Calculated properties

Q: What does r2SCAN with HSE06 band edges give for the Y_Cu defect in YCuSe2 (P2/m, no. 10) (remark: further charges may be stable)?
A: The ε(2+/1+) − Ev is 1.42 eV and the Ec − ε(2+/1+) is 0.19 eV.

Q: What does DD-RSH-CAM give for the As_Ga defect in α-quartz-type GaAsO4 (remark: further charges may be stable)?
A: The ε(2+/0) − Ev is 4.58 eV and the Ec − ε(2+/0) is 3.37 eV.

Q: What does r2SCAN with HSE06 band edges give for the Ga_Ge defect in trigonal K2GeF6 (remark: further charges may be stable)?
A: The acceptor ionization energy (0/1−) is 3.46 eV and the Ec − ε(0/1−) is 5.28 eV.

Q: What does r2SCAN meta-GGA give for a nearest-neighbor Al_La–H_i pair in hexagonal La2O3?
A: The ε(1+/1−) − Ev is 2.83 eV.